formula & space group & system & theory & result \\
\hline
NiCo4 & I4/m & (110) slab, 11.6 Å thin film & MS0 & density of states within about 0.2 eV of the Fermi level 0.814 states/eV per atom; spin polarisation near the Fermi level -65.33 %; largest spin moment on one atom 2.042 μB \\
ordered Ba0.75Sr0.25Zn2 & P3m1 & - & r²SCAN & reflectance (450 nm) 57 %; reflectance (550 nm) 58 %; reflectance (633 nm) 57 %; reflectance (650 nm) 57 % \\
PbSe2 (lead diselenide) & I4/mcm & +1.5% uniaxial deformation along [100] & optPBE-vdW & lowest optical phonon at the zone centre (negative if imaginary) -26.89 cm⁻¹ \\
In4Zn3Te9 & C2 & light: sun, lifetime: 1, gap: HSE06, bands: semilocal & HSE06, with r2SCAN's spin-orbit correction & calculated band gap in the cell 1.38 eV \\
V2ZrB2 & I4/mmm & Mo(V), substitution level 1/10 & r²SCAN & substitution energy 0.17 eV \\
U3PtK2O12 & R-3m & - & r²SCAN & electron density of states mass 12 m_e; effective density of conduction states at 300 K 1e+21 per cm³; distance to the next conduction band 0.01 eV; hole mass 1.6 m_e; hole density of states mass 1.6 m_e; effective density of valence states at 300 K 4.9e+19 per cm³ \\
In2Na2SiS6 & Cc & - & r²SCAN & static dielectric constant 7.6 \\
SnCuLa2S5 & Cmc2_1 & - & r²SCAN & band centre from the Fermi level (filled shells, Sn 5s) -6.36 eV; electrons per atom (filled shells, Sn 5p) 1.7; electrons per atom (filled shells, S 3p) 4.7; band centre from the Fermi level (filled shells, S 3p) -3.42 eV \\
BiLaCl6 & C2/m & - & r2SCAN shifted to the HSE06 gap+SOC & refractive index at long wavelengths 1.98; electronic permittivity 3.90; refractive index at 589 nm 2.06; birefringence at long wavelengths 0.103; birefringence at 589 nm 0.120; Abbe number 15 \\
U2AgK3S6 & C2/m & - & r2SCAN+rVV10 & spin polarisation of current 100 % \\
AgSbBr6 & P4_2/m & - & r2SCAN+rVV10 & field gradient Vzz (Ag) 4.35 ×10²¹ V/m²; field gradient's asymmetry (Ag) 0.00; field gradient Vzz (Sb) -3.61 ×10²¹ V/m²; field gradient's asymmetry (Sb) 0.04; quadrupole coupling size (Sb) 47.4 MHz; highest NQR line (Sb) 14.2 MHz \\
CeSiBO5 & P31 & - & r2SCAN+U & elastic constant (C15) 1.6 GPa \\